Q: What does r2SCAN+rVV10 shifted to the HSE06 gap give for C₃₂H₃₀N₂O₈ in P1?
A: The long-wavelength index of refraction is 1.75, the electronic dielectric constant is 3.06, the index of refraction at 589 nm is 1.80, the optical birefringence (λ → ∞) is 0.214, the double refraction for 589 nm light is 0.257 and the Abbe no. is 17.

Task: estimate the r2SCAN with HSE06's shift result for a-Ge₂₅As₁₅Te₆₀ (at.%) (remark: a learned potential made the glass).
Answer: index of refraction at 1550 nm 4.204

Q: What does DFT-PBEsol give for NiPd₃Mn₂ in C2/m?
A: The average of the 12 shortest interatomic distances from the Mn site is 2.702 Å.

Task: estimate the r2SCAN+rVV10 result for cubic HfN(100)/B2 HoRh(100).
Answer: ideal work of separation (W_sep) 3.38 J m-2, shortest interatomic distance across the interface 2.15 Å and CPD -1.98 eV